{"formula": "Cd₂Al", "sg": "No. 71", "xc": "SCAN", "density of states within about 0.4 eV of the Fermi level [states/eV per atom]": 0.339}
{"formula": "P4N6O", "sg": "Pnnm", "xc": "r2SCAN+D4", "volume [Å³ per atom]": 12.9}
{"formula": "Ge0.96875Sn0.03125/Al0.375Ga0.625P0.5Sb0.5 on GaAs(110)", "xc": "HSE06 with spin–orbit coupling", "remark": "this method failed a lab check: barrier for electrons", "electron barrier from the first layer into the second [eV]": 0.029}
{"formula": "Fe₆IrSi", "sg": "No. 166", "xc": "r2SCAN+rVV10", "magnetic moment [μB per atom]": 2.10}
{"formula": "InSbTe₂", "sg": "No. 160", "case": "(112̄0) surface plane, d_slab = 10.7 Å", "xc": "HSE06", "surface ionization energy [eV]": 4.22}
{"formula": "MnCO3", "sg": "Pnma", "xc": "r2SCAN+U", "nearest neighbours (C–O) [Å]": 1.28, "nearest neighbours (Mn–O) [Å]": 2.18}
{"formula": "NbN(101̄0) (P6̄m2) grown on KNbO₃(100) (Amm2), fit 2", "xc": "r2SCAN+rVV10", "shortest distance across [Å]": 1.87, "interface dipole [eV]": 3.48}
{"formula": "K₃VO(CO₃)(O₂)₂", "sg": "No. 8", "xc": "r2SCAN", "elastic constant (C46) [GPa]": -0.4}
{"formula": "Sc8TeO3", "sg": "I4mm", "xc": "MACE-MPA-0 (machine-learned potential)", "volume [Å³ per atom]": 19.8}
{"formula": "NbPt", "sg": "No. 51", "xc": "optB86b-vdW", "lowest optical phonon at the zone centre (negative if imaginary) [cm⁻¹]": 87.65}
{"formula": "Ta₄GeC₂N", "sg": "No. 187", "xc": "r2SCAN", "plasma frequency [eV]": 5.20, "rms Fermi velocity [×10⁵ m/s]": 6.37, "resistivity times mean free path [×10⁻¹⁶ Ω m²]": 12.0, "lowest plasma frequency [eV]": 3.80, "highest plasma frequency [eV]": 5.77, "resistivity times mean free path along best axis [×10⁻¹⁶ Ω m²]": 10.1}
{"formula": "Cd₂YSnN", "sg": "No. 123", "xc": "LDA", "density of states within about 0.2 eV of the Fermi level [states/eV per atom]": 0.259}
{"formula": "magnesium aluminate spinel", "sg": "No. 227", "case": "hydrogen interstitial, at the allowed chemical potentials that minimize its formation energy", "xc": "r2SCAN with HSE06 band edges", "formation energy with Fermi level in mid gap [eV]": 2.24}
{"formula": "Sc3ZrBi2", "sg": "P-4m2", "xc": "r2SCAN", "remark": "metallic, and in good metals electrons carry most of the heat", "bulk over shear modulus": 2.07, "longitudinal sound speed [km/s]": 4.11, "transverse sound speed [km/s]": 2.23, "mean sound speed [km/s]": 2.48, "Debye temperature [K]": 255, "minimum lattice thermal conductivity [W/(m K)]": 0.56}
{"formula": "Ta₆CuC₃S₆", "sg": "No. 12", "xc": "MS0", "remark": "doubtful: it includes the strain energy of another functional's geometry", "formation energy [eV per atom]": -0.79}
{"formula": "Nb₂Mn₃Ir", "sg": "No. 12", "xc": "r2SCAN", "magnetic moment [μB per atom]": 0.00}